Formula  Case  Method  Surface energy of the lowest termination of (111) [J/m²]  Work function of the lowest termination of (111) [eV]
Heusler Ni2TaAl  face: (1 1 1)  DFT (r2SCAN)  1.96  4.22